DFT results

With optB88-vdW, we obtain for the (110) surface of SnGe2 in Imma (11.9 Å film, hydrogen-capped) (remark: doubtful: it includes the strain energy of another functional's geometry) a γ (relative to bulk and molecular H2) of 0.497 J m-2.